[r2SCAN meta-GGA] YB2 (I4/mmm): cell volume V (6 atoms) = 94.97 Å³
[DFT (PBEsol)] orthorhombic AlInPAs (#25): cell volume V = 192.7 Å³, number of formula units Z = 2
[r²SCAN+rVV10] monoclinic Ge2SbTe4 (#12): cell volume V = 421.8 Å³, number of formula units Z = 2, volume per atom = 30.13 Å³
[AM05] cubic Mg-Lu-Sc-In compound MgLuScIn (#216): cell volume V (Z = 4) = 367.1 Å³
[r²SCAN+D3(BJ)-ATM] HfSnO4 (Cmmm): cell volume V (Z = 2) = 147.6 Å³
[DFT (PBE)] cubic gold (Au) (#225) (remark: doubtful): cell volume V = 72.62 Å³, number of atoms in the cell = 4
[r2SCAN meta-GGA] VW3Hg (P4/nmm): cell volume V (10 atoms) = 166.0 Å³, volume per atom = 16.60 Å³
[DFT (PBEsol)] cubic Cr-Fe-Co-Sn compound CrFeCoSn (#216): cell volume V = 203.9 Å³, number of atoms in the cell = 16